At the HISS level, Ta3W2Ru [#35] shows a unit cell volume (12 atoms) of 196.0 Å³. At the SevenNet-l3i5 (machine-learned potential) level, ZrNbCN [#156] shows a volume of the unit cell of 47.80 Å³ and a number of formula units Z of 1. According to r²SCAN, CoRh2Zn [#119] has a cell volume V (8 atoms) of 105.5 Å³. At the r2SCAN-L level, KRhSe2 [#166] shows a volume of the unit cell (hexagonal axes, 12 atoms) of 276.7 Å³ and a volume per atom of 23.06 Å³. According to GGA-PBEsol, uranium diarsenide [#62] has a unit cell volume of 247.7 Å³, a number of atoms in the cell of 12 and a volume per atom of 20.64 Å³. According to PET-MAD-S 1.6 (machine-learned potential), CaZnGa2Al [#22] has a volume of the unit cell of 382.8 Å³ and a number of formula units Z of 4. According to PET-OMat-S (machine-learned potential), TaV3N4 [R-3m] has a conventional cell volume (hexagonal axes) of 224.0 Å³ and a number of formula units Z of 3. According to r2SCAN+rVV10, Ba2YAgSi2 [#115] has a unit-cell volume of 173.0 Å³ and a number of atoms in the cell of 6.